Formula  Space group  Method  Cell volume V [Å³]  Number of atoms in the cell  Volume per atom [Å³]
Ni₂PI  #8  DFT (PBE)  146.3  8  18.28